Calculated properties

With r²SCAN, we obtain for ZnMo (P2_1/m, #11) an interband ε2 (3 eV) of 24 and an interband ε2 (5 eV) of 11.
With r²SCAN, we obtain for AuPt3Pd4 (C2/m, #12) a plasma frequency of 4.68 eV, a rms Fermi velocity of 3.00 ×10⁵ m/s, a resistivity times mean free path of 8.80 ×10⁻¹⁶ Ω m², a lowest plasma frequency of 4.46 eV, a highest plasma frequency of 4.95 eV and a resistivity times mean free path along best axis of 7.96 ×10⁻¹⁶ Ω m².
Calculations on Si substituting for Al (Si_Al) in BiAl2Sb (I-42d, #122) with HSE (remark: further charges may be stable) yield a transition level above valence band (+1/-1) of 1.21 eV and a transition level below conduction band (+1/-1) of 0.05 eV.
With r²SCAN, we obtain for Pt5Rh5Mo2 (C2/m, #12) an absorption of a small sphere in water (400 to 700 nm) of 6.5 μm²/μm³ and an absorption of a small sphere in water (700 to 1350 nm) of 1.9 μm²/μm³.
With r²SCAN, we obtain for In7AgCa2 (P-4m2, #115) an electrons per atom (filled shells, Ag 4d) of 9.8, a band centre from the Fermi level (filled shells, Ag 4d) of -5.09 eV, an electrons per atom (filled shells, In 5s) of 1.1, a band centre from the Fermi level (filled shells, In 5s) of -6.08 eV, an electrons per atom (filled shells, In 5p) of 2.4 and a band centre from the Fermi level (filled shells, In 5p) of -3.08 eV.
Calculations on SrCo2Ga2 (I4/mmm) with r²SCAN yield a volume of 18.4 Å³/atom.
Calculations on Zr on Y's site in YF3 (P63/m) with r2SCAN with HSE06 band edges yield a unpaired electrons (charge +1) of 0.00, a unpaired electrons (charge 0) of 1, a unpaired electrons (charge -1) of 2, a unpaired electrons (charge -2) of 1 and a unpaired electrons (charge -3) of 2.
With vdW-DF-cx, we obtain for InAsS4 (I-4) (remark: doubtful: it includes the strain energy of another functional's geometry) a formation energy of -0.24 eV/atom.
With r²SCAN, we obtain for Al5CuSe8 (C2, #5) a shear modulus of 27.2 GPa, a Young's modulus of 68.1 GPa, a Poisson ratio of 0.25, a density of 4.12 g/cm³, a hydrostatic bulk modulus of 45.4 GPa and a universal anisotropy index of 0.84.
With r²SCAN, we obtain for Rb2PdH4 (P42/mnm) an electron density of states mass of 1.2 m_e, an effective density of conduction states at 300 K of 3.2e+19 per cm³, a distance to the next conduction band of 0.87 eV, a hole mass of 12 m_e, a hole density of states mass of 26 m_e and an effective density of valence states at 300 K of 3.3e+21 per cm³.
Calculations on the (0001) Nb4SnBa6O18 surface (R-3m, #166) (top layer Ba, then 3 O, from the bulk band edges) with r²SCAN yield a surface ionization energy of 5.13 eV.
Calculations on Ga2Au5Ca (Immm, #71) with r²SCAN yield a states at the Fermi level per eV per atom of its element (Ca 3d) of 0.35, a states at the Fermi level per eV per atom of its element (Au 5d) of 0.092, a states at the Fermi level per eV per atom of its element (Ga 4s) of 0.10 and a states at the Fermi level per eV per atom of its element (Ga 4p) of 0.48.
With r²SCAN, we obtain for calcite (CaCO3) (under 7.5 GPa pressure) a change in volume of -7.679 %.
With r²SCAN, we obtain for wurtzite-stannite CdCu2SiSe4 (remark: without LO-TO splitting) a highest zone-center phonon frequency of 412 cm-1.
With HSE, we obtain for a N-on-F antisite (N_F) in PNF2 (Cmc2_1, #36) a transition level above valence band (+1/0) of 2.03 eV, a transition level below conduction band (+1/0) of 5.63 eV, a transition level above valence band (0/-1) of 3.74 eV, a transition level below conduction band (0/-1) of 3.92 eV, a transition level above valence band (-1/-2) of 4.52 eV and a transition level below conduction band (-1/-2) of 3.14 eV.
With r²SCAN, we obtain for Ga3CoYGe (I4mm, #107) a permittivity at 633 nm (ε1) of 5.6 and a permittivity at 633 nm (ε2) of 28.